{"compound": "MgWxMo1−xO4 (x = 0.25)", "space_group": "P2/c", "system": "statistically disordered mixed crystal", "method": "HSE06", "energy gap E_g from the VBM to the CB valley at k ≈ (0, 0.34, 0) [eV]": 4.14, "energy gap E_g from the VBM to the CB valley at k ≈ (0.26, 0.36, −0.25) [eV]": 4.31, "energy gap E_g from the VBM to the CB valley at k ≈ (0.5, 0.44, 0) [eV]": 4.31, "energy gap E_g from the VBM to the CB valley at k ≈ (0.4, 0.29, 0.11) [eV]": 4.33, "bandgap to the zone-center conduction band edge [eV]": 4.42}
{"compound": "(ZnxMg1−x)2PN3 (x = 0.1)", "space_group": "Cmc2_1", "system": "statistically disordered mixed crystal", "method": "HSE06", "energy gap E_g from the VBM to the CB valley at k ≈ (1, 0.27, 0.29) [eV]": 5.38}
{"compound": "SnS1−xTex (x = 0.25)", "space_group": "Pnma", "system": "statistically disordered mixed crystal", "method": "HSE06", "energy gap E_g from the VBM to the CB valley at k ≈ (0, 0.49, 0.12) [eV]": 1.42, "energy gap E_g from the VBM to the CB valley at k ≈ (0, 0.3, 0.24) [eV]": 1.46, "energy gap E_g from the VBM to the CB valley at k ≈ (0, 0.36, 0.13) [eV]": 1.67}